Computed values

r2SCAN+rVV10 gives Y4SbTe2S [P2/m] a real permittivity ε′ at 633 nm of 2.1 and an ε″(633 nm) of 6.7.
PBEsol gives MgHg2S3 [Cmc21] a min. optical phonon freq. at Γ (imag. as negative) of 27.02 cm-1.
HSE06 predicts that NaAsTeO₆ [P3̄1c, #163] has a calculated electronic band gap of 4.76 eV.
r2SCAN gives Na₃Ca₂BiO₆ [Fddd, #70] (temperature: 600 K) a median heat-carrier MFP of 21 nm, a median group speed of heat-conducting phonon modes of 3.2 km/s and a median phonon scattering time for heat-carrying modes of 5.1 ps.